Computed values

r2SCAN+rVV10 gives Cs2BaP2O6 (R-3m) a net moment of 0.00 μB/formula unit.
r2SCAN+rVV10 predicts that 1T-VSe2 has a net moment of 1.08 μB/formula unit.
r2SCAN meta-GGA gives Na3BaGe3 (C2/m) a net moment of 0.00 μB/formula unit.
HSE06 hybrid DFT predicts that HfMo2TiO8 (P2/m) (remark: another spin order may be lower) has a net moment of 4.00 μB/formula unit.